We ran LAK on hexagonal TiC in No. 187 and found that its cell volume V is 22.03 Å³ and its number of atoms in the cell is 2.
We ran MEAM (force field) on cubic CoTi in No. 221 and found that its unit cell volume is 24.93 Å³ and its number of atoms in the cell is 2.
We ran PBEsol on B3 HfN and found that its unit cell volume (Z = 4) is 114.8 Å³.
When stannite SnCdCu₂S₄ is calculated with HSE12, the unit cell volume (16 atoms) is 343.6 Å³.
We ran MACE-MPA-0 (machine-learned potential) on Nb4C3N in Cmmm and found that its cell volume (16 atoms) is 180.9 Å³ and its volume per atom is 11.31 Å³.
When rhombohedral MnNaBr₃ in No. 161 is calculated with r2SCAN+U+rVV10, the volume of the conventional unit cell (hexagonal axes) is 802.5 Å³ and the number of formula units Z is 6.
When triclinic C₁₅H₁₄Cl₂ in No. 2 is calculated with r2SCAN+rVV10, the unit cell volume is 628.1 Å³ and the number of formula units Z is 2.
When rhombohedral TiCo₂RuSi₄ in No. 166 is calculated with PBE, the volume of the conventional unit cell (hexagonal axes) is 304.8 Å³ and the number of formula units Z is 3.
We ran PET-OMAD-S (machine-learned potential) on monoclinic Be₂Cd₃STe₄ in No. 8 and found that its cell volume (Z = 2) is 536.8 Å³.
When orthorhombic Cu₂PbO₃ in No. 65 is calculated with r2SCAN-L, the cell volume is 166.1 Å³ and the number of formula units Z is 2.
When hexagonal Ir₃BaGe₂ in No. 191 is calculated with r2SCAN, the volume of the conventional unit cell (Z = 1) is 110.4 Å³.
When Zn3Sb2 in Pn-3m is calculated with r2SCAN, the unit cell volume (Z = 2) is 247.7 Å³.
When monoclinic TiCs₂Si₂Te₆ in No. 12 is calculated with r2SCAN+rVV10, the conventional cell volume (Z = 2) is 803.2 Å³.
We ran r2SCAN on BaCaNb2O6 in Imm2 and found that its cell volume is 264.0 Å³ and its number of atoms in the cell is 20.
When monoclinic SmCeLi₂Se₄ in No. 10 is calculated with r2SCAN, the cell volume V is 198.7 Å³ and the number of atoms in the cell is 8.
When gaspéite (NiCO₃) is calculated with PBEsol (remark: not the ground state), the conventional cell volume (hexagonal axes) is 262.3 Å³ and the number of formula units Z is 6.
When 12R-CrNaCs₂F₆ is calculated with r2SCAN+rVV10, the volume of the unit cell (hexagonal axes, Z = 6) is 990.0 Å³.
When monoclinic Ga₃IrLa₃ in No. 12 is calculated with r2SCAN, the unit cell volume (Z = 4) is 704.5 Å³.
When PbAl2HfSe6 in R-3 is calculated with r2SCAN, the cell volume (hexagonal axes, 30 atoms) is 801.3 Å³.
We ran HSE06 on orthorhombic Fe₄SrBaP₂As₂ in No. 38 and found that its volume of the conventional unit cell is 351.3 Å³ and its number of formula units Z is 2.
When triclinic ordered LaB₂O₄Br₀.₅Cl₀.₅ in No. 1 is calculated with PBEsol, the unit cell volume is 217.3 Å³ and the number of atoms in the cell is 16.
We ran r2SCAN on monoclinic InPt₂Lu in No. 12 and found that its cell volume V is 445.9 Å³, its number of formula units Z is 6 and its volume per atom is 18.58 Å³.
We ran r2SCAN+rVV10 on rutile MgF₂ and found that its unit cell volume (6 atoms) is 64.44 Å³.
We ran r2SCAN on RuAs4 in C2/m and found that its unit cell volume is 195.3 Å³ and its number of atoms in the cell is 10.
When cubic RhV₂ in No. 227 is calculated with LDA, the unit cell volume is 303.0 Å³ and the number of atoms in the cell is 24.
When tetragonal AgCuB₂S₄ in No. 82 is calculated with PET-OMat-S+D3(BJ) (machine-learned potential), the unit cell volume (Z = 2) is 236.0 Å³.
When monoclinic Sn₃Te₂I₂ in No. 12 is calculated with r2SCAN+rVV10, the unit cell volume (Z = 2) is 511.8 Å³ and the volume per atom is 36.56 Å³.
We ran r2SCAN on TiAuAl in Cmcm and found that its conventional cell volume is 194.6 Å³ and its number of atoms in the cell is 12.
We ran r2SCAN+rVV10 on orthorhombic SnSrO₂ in No. 59 and found that its unit cell volume (Z = 2) is 164.1 Å³.
When triclinic C₁₈H₂₆F₁₂HgN₂P₂S₂ in No. 2 is calculated with r2SCAN+rVV10, the unit cell volume (Z = 1) is 611.1 Å³.
When monoclinic GeCSi₆ in No. 6 is calculated with revPBE, the unit cell volume (Z = 1) is 145.5 Å³.
When monoclinic BaSe₃ in No. 12 is calculated with PET-OMat-S+D3(BJ) (machine-learned potential), the volume of the unit cell is 230.8 Å³ and the number of atoms in the cell is 8.